Calculated properties

DFT-PBEsol gives CuTiB (Cmcm) (-2.25% biaxial strain in the (001) plane) a lowest zone-centre optic mode frequency (negative when imaginary) of 194.8 cm-1. DFT-PBEsol gives InWTi2 (P4/mmm) a lowest zone-centre optic mode frequency (negative when imaginary) of 122.8 cm-1, a phonon-limited basal-plane resistivity at room temperature of 30.80 uOhm cm, a ρc (phonon-limited, 300 K) of 37.66 uOhm cm, a λe-ph of 0.429 and an electronic mean free path ℓ at room temperature of 4.837 nm.